Simulation summary

r²SCAN+D3(BJ) run on HfZrS2Te2 (Cm) finished: lowest optical phonon at the zone centre (negative if imaginary) = 63.11 cm⁻¹
r2SCAN meta-GGA run on ordered Mg₀.₂Hg₀.₄Zn₀.₄S (No. 160) finished: lowest optical phonon at the zone centre (negative if imaginary) = 21.21 cm⁻¹, mean lattice thermal conductivity at 300 K = 2.092 W/(m K), lattice thermal conductivity across the c axis at 300 K = 2.821 W/(m K), mean lattice thermal conductivity at 300 K with a single isotope of each element = 2.146 W/(m K)